Computed values

AlPt2Sr (Pnma)
functional: r2SCAN
absorptive part of the interband relative permittivity at 0.5 eV: 35
absorptive part of the interband relative permittivity at 0.75 eV: 39
absorptive part of the interband relative permittivity at 1 eV: 30
absorptive part of the interband relative permittivity at 1.25 eV: 32
absorptive part of the interband relative permittivity at 1.5 eV: 29
absorptive part of the interband relative permittivity at 2 eV: 20

Pd2Ni3Se8 (C2/m)
functional: r2SCAN
absorptive part of the interband relative permittivity at 0.5 eV: 78
absorptive part of the interband relative permittivity at 0.75 eV: 55
absorptive part of the interband relative permittivity at 1 eV: 41
absorptive part of the interband relative permittivity at 1.25 eV: 31
absorptive part of the interband relative permittivity at 1.5 eV: 24
absorptive part of the interband relative permittivity at 2 eV: 19

CuNiSi (P63/mmc)
functional: r2SCAN
absorptive part of the interband relative permittivity at 0.5 eV: 10
absorptive part of the interband relative permittivity at 0.75 eV: 10
absorptive part of the interband relative permittivity at 1 eV: 14
absorptive part of the interband relative permittivity at 1.25 eV: 14
absorptive part of the interband relative permittivity at 1.5 eV: 14
absorptive part of the interband relative permittivity at 2 eV: 15

PtW (Amm2)
functional: r2SCAN
absorptive part of the interband relative permittivity at 3 eV: 28
absorptive part of the interband relative permittivity at 5 eV: 14

SnAgPd4 (C2/m)
functional: r2SCAN
absorptive part of the interband relative permittivity at 0.5 eV: 65
absorptive part of the interband relative permittivity at 0.75 eV: 34
absorptive part of the interband relative permittivity at 1 eV: 26
absorptive part of the interband relative permittivity at 1.25 eV: 20
absorptive part of the interband relative permittivity at 1.5 eV: 18
absorptive part of the interband relative permittivity at 2 eV: 13

ordered TiNi2Ga0.5Al0.5 (P4/mmm)
functional: r2SCAN
absorptive part of the interband relative permittivity at 3 eV: 21
absorptive part of the interband relative permittivity at 5 eV: 7.6

RhV2Ti (F-43m)
functional: r2SCAN
absorptive part of the interband relative permittivity at 3 eV: 19
absorptive part of the interband relative permittivity at 5 eV: 10

InZn3Zr4 (P4/mmm)
functional: r2SCAN
absorptive part of the interband relative permittivity at 3 eV: 15
absorptive part of the interband relative permittivity at 5 eV: 7.2